{"formula": "Pr4O5Se", "sg": "Cm", "xc": "DFT (r2SCAN)", "formation energy ΔE_cp relative to the most competing phases [meV per atom]": 102}
{"formula": "Ti4MoSb (titanium molybdenum antimonide)", "sg": "P4/mmm, #123", "xc": "DFT (r2SCAN)", "formation energy ΔE_cp relative to the most competing phases [meV per atom]": 123, "density of states at the Fermi level [per eV per atom]": 1.13}
{"formula": "SbBr3", "sg": "R3, #146", "xc": "r2SCAN+D3", "formation energy ΔE_cp relative to the most competing phases [meV per atom]": 21}
{"formula": "KFeP (potassium iron phosphide)", "sg": "P4/nmm, #129", "xc": "DFT (r2SCAN)", "formation energy ΔE_cp relative to the most competing phases [meV per atom]": -34}
{"formula": "AcTe3S", "sg": "P21/m, #11", "xc": "r2SCAN+rVV10", "formation energy ΔE_cp relative to the most competing phases [meV per atom]": 35, "density of states at the Fermi level [per eV per atom]": 0.21}
{"formula": "Ni3FeO4 (nickel iron oxide)", "sg": "C2/m, #12", "xc": "r2SCAN+U", "formation energy ΔE_cp relative to the most competing phases [meV per atom]": 44}
{"formula": "KNaMg2H6 (potassium sodium magnesium hydride)", "sg": "Fm-3m, #225", "xc": "DFT (r2SCAN)", "formation energy ΔE_cp relative to the most competing phases [meV per atom]": 13}
{"formula": "CuZrSiP", "sg": "P4/nmm, #129", "xc": "DFT (r2SCAN)", "formation energy ΔE_cp relative to the most competing phases [meV per atom]": 18, "density of states at the Fermi level [per eV per atom]": 0.14}
{"formula": "CuTe2", "sg": "C2/m", "xc": "r2SCAN+rVV10", "formation energy ΔE_cp relative to the most competing phases [meV per atom]": 29, "density of states at the Fermi level [per eV per atom]": 0.45}
{"formula": "FeOs2O6", "sg": "C2/m", "xc": "r2SCAN+U", "formation energy ΔE_cp relative to the most competing phases [meV per atom]": 26, "density of states at the Fermi level [per eV per atom]": 0.08}
{"formula": "BeZnP2Se6", "sg": "R3, #146", "xc": "r2SCAN+rVV10", "formation energy ΔE_cp relative to the most competing phases [meV per atom]": 56}
{"formula": "CrCuGa intermetallic", "sg": "P63/mmc, #194", "xc": "DFT (r2SCAN)", "formation energy ΔE_cp relative to the most competing phases [meV per atom]": 2, "density of states at the Fermi level [per eV per atom]": 0.47}
{"formula": "Cs2HgSn", "sg": "Cmcm", "xc": "DFT (r2SCAN)", "formation energy ΔE_cp relative to the most competing phases [meV per atom]": -15}
{"formula": "Y(NH2)3", "sg": "R3c", "xc": "r2SCAN+D3", "formation energy ΔE_cp relative to the most competing phases [meV per atom]": 10}
{"formula": "Li5Zn6Sc3S13", "sg": "P3m1", "xc": "DFT (r2SCAN)", "formation energy ΔE_cp relative to the most competing phases [meV per atom]": 20}
{"formula": "Ba2H2BrF", "sg": "P3m1, #156", "xc": "r2SCAN+rVV10", "formation energy ΔE_cp relative to the most competing phases [meV per atom]": 8}
{"formula": "TlMg2Br6 (thallium magnesium bromide)", "sg": "P-1, #2", "xc": "r2SCAN+rVV10", "formation energy ΔE_cp relative to the most competing phases [meV per atom]": 62}
{"formula": "LiMg4GaO6 (lithium magnesium gallium oxide)", "sg": "P3112, #151", "xc": "hybrid DFT (HSE06)", "formation energy ΔE_cp relative to the most competing phases [meV per atom]": 26}
{"formula": "KH4ClF4", "sg": "P2, #3", "xc": "r2SCAN+rVV10", "formation energy ΔE_cp relative to the most competing phases [meV per atom]": 22}
{"formula": "MnFeO4H2", "sg": "Cc, #9", "xc": "r2SCAN+U", "formation energy ΔE_cp relative to the most competing phases [meV per atom]": 20}
{"formula": "ScRhO3", "sg": "R3c", "xc": "r2SCAN+rVV10", "formation energy ΔE_cp relative to the most competing phases [meV per atom]": 23}
{"formula": "PSCl2F", "sg": "Pnma, #62", "xc": "r2SCAN+rVV10", "formation energy ΔE_cp relative to the most competing phases [meV per atom]": 13}
{"formula": "FeCuOF3", "sg": "P21, #4", "xc": "r2SCAN+rVV10", "formation energy ΔE_cp relative to the most competing phases [meV per atom]": 31}
{"formula": "LaCu intermetallic", "sg": "Pm-3m, #221", "xc": "DFT-PBE", "formation energy ΔE_cp relative to the most competing phases [meV per atom]": 50}
{"formula": "CrVO3", "sg": "P1", "xc": "r2SCAN+rVV10", "formation energy ΔE_cp relative to the most competing phases [meV per atom]": 12}
{"formula": "CaRhSi3", "sg": "Cmmm", "xc": "DFT (r2SCAN)", "formation energy ΔE_cp relative to the most competing phases [meV per atom]": 63, "density of states at the Fermi level [per eV per atom]": 0.38}